Reported measurements

[measured] GdB4 (tetragonal, P4/mbm, 20 atoms per cell): cell volume = 206.6 Å³